First-principles data

## Sr2WN3 in P-1, triclinic, conduction electrons
HSE06+SOC results
thermopower S with 1e+18 carriers/cm³ at 900 K: -661 uV/K
thermopower S with 1e+19 carriers/cm³ at 900 K: -463 uV/K
thermopower S with 1e+20 carriers/cm³ at 900 K: -269 uV/K
thermopower S with 1e+21 carriers/cm³ at 900 K: -102 uV/K

## α′-gallium(III) sulfide in Cc, monoclinic, conduction electrons
HSE06+SOC results
thermopower S with 1e+18 carriers/cm³ at 900 K: -490 uV/K
thermopower S with 1e+19 carriers/cm³ at 900 K: -297 uV/K
thermopower S with 1e+20 carriers/cm³ at 900 K: -142 uV/K

## Ge3AsP2 in C2/m, holes
HSE06+SOC results
thermopower S with 1e+18 carriers/cm³ at 900 K: 560 uV/K
thermopower S with 1e+19 carriers/cm³ at 900 K: 390 uV/K
thermopower S with 1e+20 carriers/cm³ at 900 K: 198 uV/K
thermopower S with 1e+21 carriers/cm³ at 900 K: 51 uV/K

## vacancy-ordered double perovskite cesium tellurium chloride, p-type conduction
HSE06+SOC results
thermopower S with 1e+18 carriers/cm³ at 900 K: 772 uV/K
thermopower S with 1e+19 carriers/cm³ at 900 K: 574 uV/K
thermopower S with 1e+20 carriers/cm³ at 900 K: 374 uV/K
thermopower S with 1e+21 carriers/cm³ at 900 K: 169 uV/K

## P2Te2O9 in Cc, monoclinic, p-type conduction
r2SCAN+SOC results
thermopower S with 1e+18 carriers/cm³ at 900 K: 787 uV/K
thermopower S with 1e+19 carriers/cm³ at 900 K: 588 uV/K
thermopower S with 1e+20 carriers/cm³ at 900 K: 390 uV/K
thermopower S with 1e+21 carriers/cm³ at 900 K: 195 uV/K

## LaGaO3 (lanthanum gallate) in I4/mcm, tetragonal, p-type conduction
r2SCAN+SOC results
thermopower S with 1e+18 carriers/cm³ at 900 K: 870 uV/K
thermopower S with 1e+19 carriers/cm³ at 900 K: 672 uV/K
thermopower S with 1e+20 carriers/cm³ at 900 K: 475 uV/K
thermopower S with 1e+21 carriers/cm³ at 900 K: 286 uV/K

## CrB-type zirconium monosilicide, p-type conduction
r2SCAN+SOC results
remark: The undoped crystal's own electrons and holes change the coefficient by 10 μV/K or more up to 10²¹ per cm³ at 300 K, up to 10²¹ at 600 K and up to 10²¹ at 900 K, and the second set's often at heavier doping and lower temperature too. Those values, of which some even have their sign reversed, hang on the overlap, and on giving electrons and holes the same relaxation time. HSE06 gives these bands no gap
thermopower S with 1e+18 carriers/cm³ at 900 K: -32 uV/K
thermopower S with 1e+19 carriers/cm³ at 900 K: -32 uV/K
thermopower S with 1e+20 carriers/cm³ at 900 K: -32 uV/K
thermopower S with 1e+21 carriers/cm³ at 900 K: -30 uV/K

## TlSbP2S6 in P21, electrons
r2SCAN+SOC results
thermopower S with 1e+18 carriers/cm³ at 900 K: -729 uV/K
thermopower S with 1e+19 carriers/cm³ at 900 K: -531 uV/K
thermopower S with 1e+20 carriers/cm³ at 900 K: -334 uV/K
thermopower S with 1e+21 carriers/cm³ at 900 K: -146 uV/K

## ordered GaSe0.75S0.25 in P6_3mc, hexagonal, conduction electrons
r2SCAN+SOC results
thermopower S with 1e+18 carriers/cm³ at 900 K: -679 uV/K
thermopower S with 1e+19 carriers/cm³ at 900 K: -481 uV/K
thermopower S with 1e+20 carriers/cm³ at 900 K: -288 uV/K
thermopower S with 1e+21 carriers/cm³ at 900 K: -124 uV/K

## Sr2Bi2O5 in Pnma, orthorhombic, p-type conduction
r2SCAN+SOC results
thermopower S with 1e+18 carriers/cm³ at 900 K: 763 uV/K
thermopower S with 1e+19 carriers/cm³ at 900 K: 565 uV/K
thermopower S with 1e+20 carriers/cm³ at 900 K: 367 uV/K
thermopower S with 1e+21 carriers/cm³ at 900 K: 172 uV/K